r²SCAN with HSE06 band edges run on MgZn2N2 (P-3m1, No. 164), aluminum substitutional on magnesium, μi fixed by the host's decomposition phases finished: formation energy with Fermi level in mid gap = 1.65 eV
r²SCAN+rVV10 with HSE06 band edges run on 1T-ZrS2 (P-3m1), N on S's site, in the growth that favours it most finished: formation energy with Fermi level in mid gap = 1.26 eV
r²SCAN with HSE06 band edges run on GaAl3O6 (R-3, No. 148), hydrogen interstitial, growth conditions giving the lowest defect formation energy finished: formation energy with Fermi level in mid gap = 1.69 eV
r²SCAN with HSE06 band edges run on K2LiAlH6 (R-3m, No. 166), magnesium substitutional on lithium, μi fixed by the host's decomposition phases finished: formation energy with Fermi level in mid gap = 0.21 eV
r²SCAN with HSE06 band edges run on Ag4P2S7 (C2/c, No. 15), silver vacancy, 8f (0.04, 0.22, 0.05), growth conditions giving the lowest defect formation energy finished: formation energy with Fermi level in mid gap = -0.40 eV
r²SCAN with HSE06 band edges run on CuInSiS4 (I-4, No. 82), thulium substitutional on indium, growth conditions giving the lowest defect formation energy finished: formation energy with Fermi level in mid gap = 0.95 eV
r²SCAN with HSE06 band edges run on PtGeSe (Pca21), N on Se's site, in the growth that favours it most finished: formation energy with Fermi level in mid gap = 3.71 eV
r²SCAN with HSE06 band edges run on CuScS2 (P3m1, No. 156), scandium vacancy, growth conditions giving the lowest defect formation energy (remark: further charges may be stable) finished: formation energy with Fermi level in mid gap = 0.73 eV